* MgRh3B [Amm2]: TM cell volume V 131.3 Å³, number of atoms in the cell 10, volume per atom 13.13 Å³
* Sr3Zn3BiAs2H3 [R3]: HSE06 volume of the unit cell (hexagonal axes) 722.8 Å³, number of atoms in the cell 36, volume per atom 20.08 Å³
* Zr5CuPb3 [P6_3/mcm]: r2SCAN volume of the conventional unit cell 393.3 Å³, number of formula units Z 2
* AgInBi [Immm]: PET-OMAD-S (machine-learned potential) unit cell volume (12 atoms) 289.0 Å³, volume per atom 24.08 Å³
* Sc2N [P6_3mc]: mBEEF volume of the unit cell (6 atoms) 97.54 Å³, volume per atom 16.26 Å³
* AgCu2 [P-3m1]: PBEsol unit cell volume 39.95 Å³, number of atoms in the cell 3, volume per atom 13.32 Å³
* Cs2AgCuTe2 [P-6m2]: vdW-DF-cx cell volume V (6 atoms) 204.7 Å³, volume per atom 34.12 Å³
* Ni3Pd6Sb [C2/m]: r2SCAN unit cell volume 285.0 Å³, number of formula units Z 2
* MgAlInTe4 [Ama2]: PET-OMAD-S (machine-learned potential) unit cell volume (28 atoms) 919.5 Å³
* RbVBr3 [P63/mmc]: r2SCAN volume of the unit cell (10 atoms) 304.3 Å³
* Ca3Rh6Si5 [Pmmn]: r2SCAN cell volume (28 atoms) 477.7 Å³
* Sn [I4/mmm]: r2SCAN+rVV10 conventional cell volume 121.3 Å³, number of atoms in the cell 4, volume per atom 30.33 Å³
* LuScSe2 [R3m]: PET-MAD-S 1.6 (machine-learned potential) conventional cell volume (hexagonal axes, Z = 3) 255.8 Å³, volume per atom 21.32 Å³
* RuAl3 [C2/c]: PET-OMAD-S (machine-learned potential) cell volume V 236.5 Å³, number of formula units Z 4
* MoO3 (molybdenum trioxide) [P6_3]: LDA volume of the conventional unit cell (Z = 2) 92.18 Å³
* PbBAsO5 [P3_1]: HSE06 unit-cell volume 310.3 Å³, number of atoms in the cell 24
* MgO [Fm-3m]: r2SCAN+U unit-cell volume (Z = 4) 74.32 Å³
* In2BiSe [Imma]: r2SCAN unit cell volume 894.5 Å³, number of formula units Z 8
* BN (boron nitride) [F-43m]: rev-vdW-DF2 unit cell volume (Z = 4) 47.38 Å³, volume per atom 5.922 Å³
* γ-GaSe [R3m]: rev-vdW-DF2 cell volume (hexagonal axes, 12 atoms) 298.7 Å³
* Ta3MoGe4Si4 [I4mm]: MACE-MPA-0 (machine-learned potential) cell volume (Z = 2) 362.3 Å³
* LiAlPI [P6_3mc]: PBEsol unit cell volume 204.3 Å³, number of atoms in the cell 8
* Pt2Co3NiCu6 [Cm]: EAM (force field) unit-cell volume (24 atoms) 279.6 Å³
* YTaO4 [P-4m2]: MACE-MPA-0+D3(BJ) (machine-learned potential) unit cell volume (6 atoms) 68.61 Å³
* NiAs-type IrSn: PET-OMat-S (machine-learned potential) unit cell volume 79.64 Å³, number of formula units Z 2
* Zr7N8 [Fm-3m]: PBEsol cell volume 742.2 Å³, number of formula units Z 4, volume per atom 12.37 Å³
* PdIn2 [I4/mcm]: rSCAN volume of the conventional unit cell (Z = 4) 246.8 Å³
* Cs2In2As2O [C2/m]: MACE-MPA-0 (machine-learned potential) unit-cell volume (14 atoms) 428.8 Å³
* RhGeO2 [R-3m]: r2SCAN volume of the conventional unit cell (hexagonal axes) 151.9 Å³, number of formula units Z 3
* CaPdAlSi2 [I-4m2]: r2SCAN cell volume V 175.2 Å³, number of formula units Z 2
* CsScO2 [P63/mmc]: r2SCAN+rVV10 cell volume V (Z = 2) 127.4 Å³
* Ta4SiC2Sb [P-6m2]: LDA unit-cell volume 113.5 Å³, number of formula units Z 1